Simulation summary

| formula | symmetry | theory | result | observed |
|---|---|---|---|---|
| LaAgAl5 | P4/mmm | DFT-r2SCAN | energy above the convex hull 180 meV per atom; atomization energy per atom 3.69 eV per atom; total density of states (TDOS) at E_F 0.35 per eV per atom; band-structure Sommerfeld coefficient γ_band 5.74 mJ/(mol K²); density 4.44 g/cm3 | - |
| Ag2AuInLa4 | #166 | DFT-r2SCAN | energy above the convex hull 13 meV per atom; atomization energy per atom 3.93 eV per atom; total density of states (TDOS) at E_F 0.81 per eV per atom; band-structure Sommerfeld coefficient γ_band 15.20 mJ/(mol K²); density 7.95 g/cm3; heat of formation with spin-orbit effects included -0.524 eV per atom | - |
| PtZr2 | #140 | DFT-r2SCAN | energy above the convex hull 0.0 meV per atom; atomization energy per atom 6.51 eV per atom; total density of states (TDOS) at E_F 0.99 per eV per atom; band-structure Sommerfeld coefficient γ_band 6.99 mJ/(mol K²); density 10.29 g/cm3; heat of formation with spin-orbit effects included -0.828 eV per atom | - |
| Mg4Pd15Sn | P4/mmm | DFT-r2SCAN | energy above the convex hull 12 meV per atom; atomization energy per atom 4.05 eV per atom; total density of states (TDOS) at E_F 0.82 per eV per atom; band-structure Sommerfeld coefficient γ_band 38.8 mJ/(mol K²); density 9.79 g/cm3; heat of formation with spin-orbit effects included -0.462 eV per atom | - |
| Ag2Y3Zn2 | #12 | DFT-r2SCAN | energy above the convex hull 81 meV per atom; atomization energy per atom 3.30 eV per atom; total density of states (TDOS) at E_F 0.56 per eV per atom; band-structure Sommerfeld coefficient γ_band 9.24 mJ/(mol K²); density 6.53 g/cm3 | - |
| MoNb6Ta | #65 | DFT-r2SCAN | energy above the convex hull 25 meV per atom; atomization energy per atom 6.55 eV per atom; total density of states (TDOS) at E_F 1.17 per eV per atom; band-structure Sommerfeld coefficient γ_band 22.00 mJ/(mol K²); density 9.80 g/cm3; heat of formation with spin-orbit effects included -0.027 eV per atom | - |
| In2IrRh | #123 | DFT-r2SCAN | energy above the convex hull 52 meV per atom; atomization energy per atom 4.67 eV per atom; total density of states (TDOS) at E_F 0.43 per eV per atom; band-structure Sommerfeld coefficient γ_band 4.04 mJ/(mol K²); density 13.12 g/cm3; heat of formation with spin-orbit effects included -0.316 eV per atom | - |
| AlPtTi | #194 | DFT-r2SCAN | energy above the convex hull 29 meV per atom; atomization energy per atom 5.62 eV per atom; total density of states (TDOS) at E_F 0.36 per eV per atom; band-structure Sommerfeld coefficient γ_band 2.52 mJ/(mol K²); density 9.58 g/cm3; heat of formation with spin-orbit effects included -0.961 eV per atom | - |
| AuBa2Bi4Pd3 | #115 | r²SCAN+rVV10 | energy above the convex hull 18 meV per atom; atomization energy per atom 3.85 eV per atom; total density of states (TDOS) at E_F 0.46 per eV per atom; band-structure Sommerfeld coefficient γ_band 10.8 mJ/(mol K²); density 10.18 g/cm3; heat of formation with spin-orbit effects included -0.637 eV per atom | - |
| Pt2ScSi | #63 | DFT-r2SCAN | energy above the convex hull 0.0 meV per atom; atomization energy per atom 6.23 eV per atom; total density of states (TDOS) at E_F 0.25 per eV per atom; band-structure Sommerfeld coefficient γ_band 2.32 mJ/(mol K²); density 12.11 g/cm3; heat of formation with spin-orbit effects included -1.192 eV per atom | - |
| Fe2MnPd9 | #123 | DFT-r2SCAN | energy above the convex hull 1 meV per atom; atomization energy per atom 4.35 eV per atom; total density of states (TDOS) at E_F 0.59 per eV per atom; band-structure Sommerfeld coefficient γ_band 16.7 mJ/(mol K²); density 10.72 g/cm3 | - |
| AsAu2BaSe4 | #23 | r²SCAN+rVV10 | energy above the convex hull 120 meV per atom; atomization energy per atom 3.57 eV per atom; total density of states (TDOS) at E_F 0.43 per eV per atom; band-structure Sommerfeld coefficient γ_band 8.00 mJ/(mol K²); density 6.94 g/cm3; heat of formation with spin-orbit effects included -0.590 eV per atom | - |
| CaRh2 | #194 | DFT-r2SCAN | energy above the convex hull 0.0 meV per atom; atomization energy per atom 4.77 eV per atom; total density of states (TDOS) at E_F 0.62 per eV per atom; band-structure Sommerfeld coefficient γ_band 4.38 mJ/(mol K²); density 7.75 g/cm3 | - |
| cadmium polonide (CdPo) | #216 | r²SCAN+rVV10 | energy above the convex hull 0.0 meV per atom; atomization energy per atom 2.19 eV per atom; total density of states (TDOS) at E_F 0.002 per eV per atom; band-structure Sommerfeld coefficient γ_band 0.012 mJ/(mol K²); density 7.08 g/cm3; heat of formation with spin-orbit effects included -0.223 eV per atom | density 7.2 g/cm³ (sphalerite) |
| AgNiO8Tc2 | #12 | r²SCAN+U | energy above the convex hull 58 meV per atom; total density of states (TDOS) at E_F 0.35 per eV per atom; band-structure Sommerfeld coefficient γ_band 10.0 mJ/(mol K²); density 4.69 g/cm3 | - |
| Ca2MnP3Pd7 | #119 | DFT-r2SCAN | energy above the convex hull 0.0 meV per atom; atomization energy per atom 4.40 eV per atom; total density of states (TDOS) at E_F 0.33 per eV per atom; band-structure Sommerfeld coefficient γ_band 10.1 mJ/(mol K²); density 7.39 g/cm3 | - |